First-principles data

We ran r2SCAN on a dilute solid solution of chlorine in ordered Zr$_{0.5}$Ti$_{0.5}$C in R$\bar{3}$m and found that its heat of solution of Cl on C's site is -1.47 eV, its heat of solution of Cl on C's site at saturation is 1.33 eV and its change of volume by one atom of Cl on C's site is 10.6 Å³.